formula	symmetry	functional	remark	result
VKRbO$_{3}$	Cmcm, No. 63	r²SCAN	the magnetic order is undecided	magnetic moment 1.00 μB/formula unit
Al$_{2}$Mn$_{3}$Si	Cmmm, No. 65	GGA-PBEsol	another spin order may be lower	magnetic moment per formula unit 6.06 μB
VS$_{2}$	R3m, No. 160	r2SCAN+D3(BJ)	other calculations of this phase find no net moment	net magnetisation per formula unit 0.97 μB
SnTiO$_{4}$	C2/m, No. 12	r2SCAN+rVV10	-	total spin moment per formula unit 0.00 μB